Simulation summary

PtS2 (0001)/tetragonal HfO2 (101) heterostructure by r²SCAN+rVV10 with HSE06 band edges => valence band lineup (PtS2 measured from HfO2) 1.77 eV, conduction band lineup (PtS2 measured from HfO2) -3.33 eV
MnS (100)/triclinic HfZrO4 (001) [baddeleyite (001)] heterostructure by r²SCAN+rVV10 with HSE06 band edges => valence band lineup (MnS measured from HfZrO4) 2.78 eV, conduction band lineup (MnS measured from HfZrO4) 0.230 eV
BaZrO3 (110)/ZnTe (110) heterostructure by r²SCAN+rVV10 with HSE06 band edges => valence band lineup (BaZrO3 measured from ZnTe) -3.23 eV, conduction band lineup (BaZrO3 measured from ZnTe) -0.58 eV
P42/nmc HfO2(101) on 6H SiC(0001)B by r²SCAN+rVV10 with HSE06 band edges => valence band lineup (HfO2 measured from SiC) -1.99 eV, conduction band lineup (HfO2 measured from SiC) 1.40 eV
GeSb2Te4 (0001)/PdP2O6 (210) heterostructure by r²SCAN+rVV10 with HSE06 band edges => valence band lineup (GeSb2Te4 measured from PdP2O6) 2.02 eV, conduction band lineup (GeSb2Te4 measured from PdP2O6) -1.71 eV
AlAs (111)A/GaAs (111)B heterostructure, fit 3 by hybrid DFT (HSE06) (remark: not checked against measurements) => valence band lineup (AlAs measured from GaAs) -0.57 eV, conduction band lineup (AlAs measured from GaAs) 0.07 eV [lab value: the interface of AlAs with GaAs: valence band offset 0.45 eV (in size, p-p heterojunction, charge transfer, 2D hole gas density); the interface of GaAs with AlAs: conduction band offset 0.29 eV (AlAs's edge is the higher, 300 K)]
R3m InSe(0001) on R-3m Sr2NBr(0001) by r²SCAN+rVV10 with HSE06 band edges => valence band lineup (InSe measured from Sr2NBr) 0.22 eV, conduction band lineup (InSe measured from Sr2NBr) -1.53 eV
InP (110)/InAs (110) heterostructure, fit 2 by r²SCAN+rVV10 with dielectric-dependent hybrid r²SCAN band edges (remark: this method missed its lab check) => valence band lineup (InP measured from InAs) -0.49 eV, conduction band lineup (InP measured from InAs) 0.76 eV [lab value: the interface of InP with InAs: conduction band offset 0.5 eV (InP's edge is the higher)]
SnO2 (101)/MgB9N (0001) heterostructure by r²SCAN+rVV10 with HSE06 band edges => valence band lineup (SnO2 measured from MgB9N) -2.35 eV, conduction band lineup (SnO2 measured from MgB9N) -1.85 eV
AlTaO4 (001)/BaGeO3 (001) heterostructure by r²SCAN+rVV10 with HSE06 band edges => valence band lineup (AlTaO4 measured from BaGeO3) 0.889 eV, conduction band lineup (AlTaO4 measured from BaGeO3) 0.367 eV
orthorhombic SrZrO3 (010)/Sr2Nb2O7 (010) heterostructure, fit 2 by r²SCAN+rVV10 with HSE06 band edges => valence band lineup (SrZrO3 measured from Sr2Nb2O7) 0.862 eV, conduction band lineup (SrZrO3 measured from Sr2Nb2O7) 2.11 eV
PtS (112)/MgTiO3 (01-12) heterostructure by r²SCAN+rVV10 with HSE06 band edges => valence band lineup (PtS measured from MgTiO3) 3.08 eV, conduction band lineup (PtS measured from MgTiO3) -0.623 eV
Ba2ZnBi2 (011)/hexagonal Si3N4 (11-20) heterostructure by r²SCAN+rVV10 with HSE06 band edges => valence band lineup (Ba2ZnBi2 measured from Si3N4) 4.83 eV, conduction band lineup (Ba2ZnBi2 measured from Si3N4) -0.930 eV
Fm-3m Li2O(111) on Fm-3m CeO2(111) by r²SCAN+rVV10 with HSE06 band edges => valence band lineup (Li2O measured from CeO2) 1.40 eV, conduction band lineup (Li2O measured from CeO2) 4.59 eV
F-43m CuI(110) on F-43m ZnTe(110) by r²SCAN+rVV10 with HSE06 band edges => valence band lineup (CuI measured from ZnTe) -0.0671 eV, conduction band lineup (CuI measured from ZnTe) 0.455 eV
TiS3 (001)/PbTe (100) heterostructure by r²SCAN+rVV10 with HSE06 band edges => valence band lineup (TiS3 measured from PbTe) -0.603 eV, conduction band lineup (TiS3 measured from PbTe) 0.0984 eV